| Crystal | Space group | Theory | Result |
|---|---|---|---|
| Mg3In2O5F2 | I4/mmm | PBEsol | volume of the unit cell (24 atoms) 314.9 Å³ |
| MoTi2Al6 | C222 | r2SCAN | unit-cell volume (Z = 2) 289.4 Å³; volume per atom 16.08 Å³ |
| HfPtNiCu | Pmmm | mBEEF | conventional cell volume (4 atoms) 55.86 Å³; volume per atom 13.96 Å³ |
| cubic perovskite cesium germanium triiodide | - | PBEsol | unit-cell volume (Z = 1) 198.4 Å³ |